DFT-r2SCAN run on cubic LiYCo₄ in F4̄3m finished: total spin moment per formula unit = 5.82 μB
DFT-r2SCAN run on orthorhombic NaAu in Cmcm finished: total spin moment = 0.00 μB per formula unit
PBE+U run on rhombohedral VGa₃O₆ in R3 finished: net magnetisation = 0.00 μB per formula unit
vdW-DF2 run on ScNb4Fe5 in P4/mmm (remark: another spin order may be lower) finished: total spin moment = 2.82 μB per formula unit